Task: estimate the r2SCAN+rVV10 result for SnH5C2PO3 in Cc.
Answer: monolayer EA 1.27 eV, monolayer thickness between outermost atomic centers 9.40 Å, bulk interlayer spacing 9.15 Å and closest interlayer contact distance 2.27 Å